Simulation summary

BaCuTeO6 (P312) | r²SCAN | magnetic moment: 0.00 μB/formula unit